Computed values

Cu(IO3)2 (P21/m, no. 11) | r²SCAN+rVV10 | in-plane hole effective mass: 4.8 m_0 | hole DOS effective mass: 5.2 m_0 | valence-band effective DOS at 300 K: 3e+20 cm⁻³ | ΔE to next VB (same spin): 0.09 eV | energy distance to the opposite-spin VBM: 0.41 eV